Computed values

| Formula | Symmetry | Theory | Result |
|---|---|---|---|
| orthorhombic Zr4Fe2As3 | Amm2 | r²SCAN | unit cell volume (18 atoms) 311.9 Å³ |
| Tl2CdSiTe4 | I-42m | r²SCAN | cell volume V 523.4 Å³; number of formula units Z 2 |
| orthorhombic Nd3NS3 | Pnma | r²SCAN | conventional cell volume 651.6 Å³; number of formula units Z 4 |
| cubic MgScCu4 | F-43m | HISS | volume of the unit cell (Z = 4) 355.9 Å³ |
| RbSe | P-62m | SevenNet-0+D3(BJ) (machine-learned potential) | unit cell volume (12 atoms) 456.9 Å³ |
| monoclinic Ti2TaW6 | C2/m | r²SCAN | conventional cell volume 289.4 Å³; number of formula units Z 2 |
| cubic UCo4Al | F-43m | PBEsol | volume of the unit cell 302.6 Å³; number of formula units Z 4 |
| tetragonal TaTiC2 | P4/mmm | PBE | conventional cell volume 42.99 Å³; number of atoms in the cell 4; volume per atom 10.75 Å³ |
| tetragonal Ba2ZnH6 | I4/mmm | PET-MAD-S 1.6 (machine-learned potential) | volume of the conventional unit cell 244.0 Å³; number of formula units Z 2 |
| trigonal Cd4Zn2STe5 | P3m1 | r²SCAN | conventional cell volume (12 atoms) 376.7 Å³ |
| KPdF3 | Pm-3m | r²SCAN | volume of the conventional unit cell 77.55 Å³; number of atoms in the cell 5; volume per atom 15.51 Å³ |
| monoclinic W3SiGe5 | C2 | HSE06 | conventional cell volume 263.8 Å³; number of formula units Z 2 |